First-principles data

compound	space group	theory	B0 [GPa]
CaTi2N3	P-3m1	r²SCAN	222
Fe4NiPt3	C2/m	r²SCAN	210
La6AlSi2	Immm	r²SCAN	42
CaAuScTe3	P21/m	r²SCAN+rVV10	46
EuYSi4N7	P63mc	r²SCAN	185
Co21In2B6	Fm-3m	r²SCAN	202
ZnCr2VO6	P1	r²SCAN+U	210
LaMn2GeSi	I4mm	r²SCAN	83
PoO2	Fm-3m	r²SCAN	185
FeSbO3	Cmc21	r²SCAN+U	72
ordered Ba0.25Ca0.75S	Cmmm	PET-OMAD-S+D3(BJ) (machine-learned potential)	59
Na6OsO6	R-3	r²SCAN	50
Gd3CuO6	P-1	r²SCAN	138
Mg2FePtO6	R3	r²SCAN+U	168
Ca3RhC4	C2/m	r²SCAN	73
C12H11BNF3	P1	r²SCAN+rVV10	10
AgCuAl2Te2Se2	C2	r²SCAN+rVV10	60
Ba2ScRuO6	Fm-3m	r²SCAN	161
Ni2CoV3(PO4)6	P1	r²SCAN+U	146
Sc2Ti3Zn2	R3m	r²SCAN	90
LaAlSn	P3m1	r²SCAN	59
Hf5AlRh4	P4/mmm	PET-OMat-S (machine-learned potential)	156
C8H14N4OS	P-1	r²SCAN+rVV10	12
ZnInGaTeSe3	P1	r²SCAN+rVV10	39
spinel ZnV2S4	-	r²SCAN	91
Mo3Ru2Ni	P-6m2	HSE06	290
YW3B4	Pmm2	r²SCAN	232
MgAg2SiTe4	I-4	HISS	43
CaPt6B2	P6/mmm	r²SCAN	181
LaAuO2	R-3m	r²SCAN	106
Rh6In2Sn3B2	P-62m	r²SCAN	159
CsRb3Pd2H8	P-4	SevenNet-l3i5 (machine-learned potential)	14